Q: What does DFT-r2SCAN give for SrPd2Pt3 (P6/mmm)?
A: The real part of the relative permittivity at 633 nm is -9.8 and the Im(ε) at 633 nm is 22.

Q: What does r2SCAN+rVV10 with HSE06 band edges give for the cubic CaO(100)/hexagonal MoSe2(0001) interface?
A: The valence band lineup (CaO measured from MoSe2) is -0.318 eV and the conduction band lineup (CaO measured from MoSe2) is 3.59 eV.

Task: estimate the DFT-r2SCAN result for RbTeO3 (I4mm).
Answer: magnetic moment per atom 0.00 μB/atom

Q: What does HISS give for Al3BN2P2 (P-4m2) (+2.4% biaxial strain in the (001) plane)?
A: The lowest zone-centre optic mode frequency (negative when imaginary) is 198.9 cm-1.

Task: estimate the TM result for the (100) surface of CoGa2 (I4/mmm) (7.9 Å film).
Answer: DOS near E_F (about ±0.2 eV) 0.703 states/eV per atom

Task: estimate the DFT-r2SCAN result for SrSF (C2/m, No. 12).
Answer: hole eff. mass (b direction) 1.4 m_0, hole effective mass at 2 degrees from the direction perpendicular to the bc plane 5.0 m_0 and effective hole mass along a direction tilted 2° from the c axis 12 m_0

Task: estimate the DFT-r2SCAN result for KSmP2S6 (P21, No. 4) (calculated at 600 K).
Answer: a-axis phonon thermal conductivity κ_ph 0.75 W/m·K, κ_L,b 0.75 W/m·K and lattice thermal conductivity along the c axis 0.38 W/m·K

Task: estimate the r2SCAN+rVV10 result for InSe3 (P1, No. 1) (calculated at 300 K).
Answer: percentage ratio of third-order to harmonic forces under classical thermal sampling 20, 100 × τ_4ph⁻¹/τ_total⁻¹ for heat-carrying modes 8 and tunnelling contribution as a percentage of thermal conductivity 4